Simulation summary

[r2SCAN+rVV10] 3R-WS2 (space group R3m), sheet, 3 layers: cleavage energy = 0.37 J/m2
[PET-OMAD-S+D3(BJ) (machine-learned potential)] ZrMoTeO8 (space group P3m1), 2D slab, 1 layer thick: cleavage energy = 0.50 J/m2